r²SCAN predicts that trigonal ZnPtF6 (P-31c) has a cell volume of 194.0 Å³ and a number of atoms in the cell of 16.